Calculated properties

| formula | symmetry | system | method | remark | result | expt. |
|---|---|---|---|---|---|---|
| tetragonal PuIr2Si2 | P4/nmm, tetragonal | - | PBEsol+SOC | not the ground state | density of states within about 0.2 eV of the Fermi energy 1.554 states/eV per atom; largest local magnetic moment (spin contribution) 4.396 Bohr magnetons; maximum absolute site-resolved orbital moment m_orb 2.856 Bohr magnetons | - |
| F-43m CdSe(100) covered by I-42d CuInTe2(001), fit 2 | - | - | r²SCAN+rVV10 | - | minimum distance across the interface 2.41 Å | - |
| triclinic LuWO4Cl | P-1, triclinic | - | r²SCAN | - | density of states effective mass for electrons 1.8 m₀; effective density of states in the conduction band at room temperature 5.9e+19 per cm³; energy of the next conduction band above the lowest one 0.31 eV; effective mass of a hole (m*_h) 2.0 m₀; hole DOS effective mass 4.8 m₀; effective DOS N_v (T = 300 K) 2.6e+20 per cm³ | - |
| rhombohedral BeMg4S4Te | R3m, rhombohedral | - | HSE06 | - | enthalpy of formation -1.25 eV per atom | - |
| Cu2CdIn2Se5 | Cm | - | HSE06 | - | computed band gap 0.61 eV | - |
| trigonal ZnGeTeO6 | P312, trigonal | - | r²SCAN | - | u_rms,∥c(O, 298 K) 0.075 Å; r.m.s. amplitude of thermal vibration of O transverse to the c-axis at T = 298 K 0.071 Å | - |
| SrCuAgSi2 | I-4m2 | - | r²SCAN | - | average interband ε₂ between 800 and 2500 nm 14 | - |
| La4TeS3 | R-3m | - | LDA | - | magnetic moment per atom 0.00 μ_B/atom | - |
| tetragonal InPS4 | I-4, tetragonal | antisite S on the In sublattice | r²SCAN with HSE06 band edges | - | number of unpaired electrons (q = +3) 0.00; number of unpaired electrons (q = +2) 1; number of unpaired electrons (q = +1) 0.00; number of unpaired electrons (q = 0) 1; number of unpaired electrons (q = -1) 0.00 | - |
| orthorhombic LaMnInSe3 | Pnma, orthorhombic | - | r²SCAN+rVV10 | - | energy above hull (E_hull) 62 meV per atom; cohesive energy 4.41 eV per atom; D_calc 5.63 g/cm^3 | - |
| orthorhombic TmAuAl | Pnma, orthorhombic | - | r²SCAN | - | bare intraband plasma frequency ħω_p 3.74 eV; lowest unscreened intraband plasma energy over electric-field directions 2.89 eV; lowest volume plasmon energy E_p 14.16 eV; −ε′/ε″ (633 nm) 0.04; solar absorptance α_s (opaque) 42 %; visible light transmission (VLT) through a 10 nm film 29 % | - |
| ScMnCoGe2 | I-4m2 | - | r²SCAN | - | average interband ε₂ between 800 and 2500 nm 29 | - |
| orthorhombic AgBi2Sb | Pmmm, orthorhombic | - | GGA-PBEsol | doubtful | a-axis lattice constant 4.246 Å; b-axis length 4.365 Å | - |
| InSnSiN3 | Pna21 | - | r²SCAN+rVV10 | - | magnetic moment per atom 0.00 μ_B/atom | - |
| rhombohedral KAsF6 | R-3, rhombohedral | - | r²SCAN | - | computed band gap 6.35 eV | - |
| monoclinic Sr2YPdO6 | P21/c, monoclinic | - | r²SCAN | - | magnetic moment per atom 0.10 μ_B/atom | - |
| monoclinic ordered CuAlSe0.5S1.5 | C2, monoclinic | Mg dopant on a Cu site | HSE06 | - | (-/+) thermodynamic transition level above the valence band edge 2.42 eV; (-/+) thermodynamic transition level below the conduction band edge 0.43 eV | - |
| BaAuGa2Si | Imm2 | - | r²SCAN | - | mean Bader charge on barium atoms 1.24 e; mean Bader charge on gold atoms -0.94 e; mean Bader charge on gallium atoms 0.00 e; mean Bader charge on silicon atoms -0.30 e | - |
| Zr3In on 4H-SiC(000-1) | - | - | r²SCAN with HSE06 band edges | this method failed its lab check | electron Schottky barrier 1.64 eV; hole Schottky barrier 1.49 eV | - |
| cubic Sc3CuZn2N | Fd-3m, cubic | - | r²SCAN | - | bulk modulus 113 GPa | - |
| WV3P4 | Pm | - | r²SCAN | - | enthalpy of formation -0.78 eV per atom | - |
| trigonal KAgZrF6 | P312, trigonal | at 5 GPa | r²SCAN | - | lowest ω_opt(Γ) (< 0 if imaginary) -79.42 cm⁻¹; ε_∞ (isotropic average) 2.272; directionally averaged long-wavelength refractive index 1.507; refractive index difference n_e − n_o -0.071 | - |
| GaAl3N4 | Pmn21 | holes | r²SCAN with spin–orbit coupling | - | S at carrier concentration 1e+18 cm⁻³ and T = 300 K 550 μV/K; S at carrier concentration 1e+19 cm⁻³ and T = 300 K 354 μV/K; S at carrier concentration 1e+20 cm⁻³ and T = 300 K 175 μV/K; S at carrier concentration 1e+21 cm⁻³ and T = 300 K 92 μV/K | - |
| amorphous Zn–In–Sn–O (21.7 at.% Zn, 16.9 at.% In, 4.8 at.% Sn and 56.6 at.% O) | - | - | r²SCAN+rVV10 | a learned potential made the glass | average BEC of In 3.19 e; average BEC of O -2.09 e; average BEC of Sn 3.87 e; average BEC of Zn 2.14 e | - |
| orthorhombic ZrGe2 | Fddd, orthorhombic | - | r²SCAN | - | enthalpy of formation -0.54 eV per atom | - |
| hexagonal CsLiS | P-6m2, hexagonal | - | TASK | - | computed minimum direct band gap 4.636 eV | - |
| orthorhombic Cs2Zn3S4 | Ibam, orthorhombic | - | r²SCAN+rVV10 | - | Cs a-axis RMS displacement at 298 K 0.134 Å; Cs rms displacement from equilibrium along b, ⟨u_b²⟩^(1/2), at 298 K 0.126 Å; u_rms,∥c(Cs, 298 K) 0.138 Å; Zn a-axis RMS displacement at 298 K 0.106 Å; Zn rms displacement from equilibrium along b, ⟨u_b²⟩^(1/2), at 298 K 0.111 Å; u_rms,∥c(Zn, 298 K) 0.118 Å | - |
| monoclinic La2P3N7 | C2/c, monoclinic | hole carriers | r²SCAN with spin–orbit coupling | - | maximum S²σ/τ at room temperature 19 ×10¹⁰ W/(m K² s); maximum S²σ/τ at 600 K 28 ×10¹⁰ W/(m K² s); maximum S²σ/τ at 900 K 31 ×10¹⁰ W/(m K² s) | - |
| rhombohedral MnIr3O8 | R-3m, rhombohedral | -1% uniaxial strain along [11-20] | rev-vdW-DF2+SOC | - | density of states within about 0.4 eV of the Fermi energy 0.582 states/eV per atom; largest local magnetic moment (spin contribution) 2.808 Bohr magnetons; maximum absolute site-resolved orbital moment m_orb 0.054 Bohr magnetons | - |
| triclinic CaGeO3 | P-1, triclinic | vanadium dopant on a Ge site, site 2i at 0.28 0.77 0.5, in the growth that favours it most | r²SCAN with HSE06 band edges | - | E_form at the VBM (q = +1) -2.69 eV; E_form at the VBM (q = 0) 0.64 eV; E_form at the VBM (q = -1) 5.47 eV; E_form at the VBM (q = -2) 9.88 eV | - |
| monoclinic GeP | - | - | BLYP | it relaxed far from the starting structure | enthalpy of formation -0.03 eV per atom | formation enthalpy -21 kJ/mol (298.15 K) |
| TaPd6Zn | P4/mmm | at 12 GPa | r²SCAN | doubtful | density of states within about 0.2 eV of the Fermi energy 0.350 states/eV per atom | - |